Calculated properties

According to DFT (r2SCAN), a (10-12)-oriented surface of ZrY₂B₆ (P6/mmm) has a surface energy of 2.42 J/m2.
According to DFT (r2SCAN), a single hafnium impurity atom in Sn₄Ir (P3₁21) (remark: it replaces Sn; with a chemical potential of 0.0 eV for the replaced atom) has a heat of solution from its element of -0.63 eV.
According to DFT (r2SCAN), Au₄La₃Sr (P4/mmm) has a states at the Fermi level of 0.78 per eV per atom.
According to DFT (r2SCAN), alpha-silicon nitride (300 K) has a frequency below which heat is carried (50%) of 125 cm-1 and a frequency below which heat is carried (90%) of 253 cm-1.
According to DFT (r2SCAN), tetragonal Ru2Si3 (P-4c2) has an electronic permittivity of 19.5, an ionic permittivity of 82.6, a refractive index of 4.42, a birefringence of 0.121, a reflectance below the gap of 0.398 and an electronic polarisability of 14.1 Å³ per formula unit.
According to DFT (r2SCAN), TbNiC2 (Amm2) has an electron phonon coupling lambda of 0.55, a three lowest branches share of lambda of 42 %, a superconducting temperature without 4f moments of 2.6 K, a superconducting temperature anisotropic without 4f moments of 2.6 K, a superconducting temperature by McMillan's formula without 4f moments of 3.2 K and a superconducting temperature by Allen and Dynes formula without 4f moments of 3.3 K.
At the DFT (r2SCAN) level, In₂NiLa (Cmcm) shows a mean Bader charge (La) of 1.37 e, a mean Bader charge (Ni) of -0.78 e and a mean Bader charge (In) of -0.30 e.
According to DFT (r2SCAN), AgVLa₂N (P4/mmm) has an electrons per atom (filled shells, Ag 4d) of 9.7, a band centre from the Fermi level (filled shells, Ag 4d) of -4.95 eV, an electrons per atom (filled shells, N 2p) of 4.1 and a band centre from the Fermi level (filled shells, N 2p) of -3.91 eV.